Calculated properties

crystal & symmetry & functional & result \\
\hline
orthorhombic rubidium manganese selenide Rb$_2$MnSe$_2$ & Ibam & PBE & unit cell volume 686.5 Å³; number of atoms in the cell 20; volume per atom 34.33 Å³ \\
rhombohedral bismuth indium fluoride BiInF$_6$ & R$\bar{3}$ & r2SCAN & unit cell volume (hexagonal axes, 24 atoms) 406.5 Å³; volume per atom 16.94 Å³ \\
hexagonal lithium zinc silicide LiZnSi & P$\bar{6}$m2 & r2SCAN & volume of the unit cell 45.57 Å³; number of formula units Z 1; volume per atom 15.19 Å³ \\
cubic iron silicide Fe$_{13}$Si$_3$ & Pm$\bar{3}$m & r2SCAN & unit cell volume 181.0 Å³; number of atoms in the cell 16 \\